Calculated properties

Pb2MgFeO6 (space group R3) / HSE06 / calculated Eg (direct) 0.81 eV